Computed values

[PBEsol] BaMg5P4 in P-3m1: εs = 20
[r2SCAN+U+rVV10 and HSE06] (NH4)2VOF4 in Pna21: εs = 8
[r2SCAN and HSE06] Sr2Cu(SeO3)2Cl2 in P21/c: εs = 12
[r2SCAN] Zn2(SeO3)F2 in Pnma: εs = 9